Computed values

Crystal, Symmetry, Method, Result
GaAl2N3, R3, r2SCAN, cell volume (hexagonal axes) 386.3 Å³; number of atoms in the cell 36
OsTa, C2/c, PET-MAD-S 1.6 (machine-learned potential), unit-cell volume 128.1 Å³; number of atoms in the cell 8; volume per atom 16.02 Å³
Al2PdMg, Cmcm, r2SCAN, unit cell volume 274.1 Å³; number of formula units Z 4
C4H12I4PtS2, P21/c, r2SCAN+rVV10, cell volume 692.8 Å³; number of atoms in the cell 46
Ga8Mn9S20, P3m1, r2SCAN, unit cell volume (37 atoms) 800.7 Å³
LaRuSiO5, P-1, r2SCAN, cell volume V 390.7 Å³; number of atoms in the cell 32
Sc8BiSbTe6, Fmm2, PBEsol, cell volume (Z = 4) 1600 Å³
TeS2O8, P-1, r2SCAN+rVV10, volume of the unit cell 286.7 Å³; number of formula units Z 2; volume per atom 13.03 Å³
ilmenite-type zinc metastannate, R-3, PET-OMat-S (machine-learned potential), "unit cell volume (hexagonal axes, 30 atoms) 357.8 Å³"
Al5O6, P2_1/m, r2SCAN, unit cell volume 237.4 Å³; number of formula units Z 2; volume per atom 10.79 Å³
GaSb (gallium antimonide), I-4m2, PBE+D3(BJ)-ATM, unit cell volume 115.6 Å³; number of atoms in the cell 4
Cu2SnS3 (dicopper tin trisulfide), P1, r2SCAN+rVV10, conventional cell volume 355.5 Å³; number of atoms in the cell 18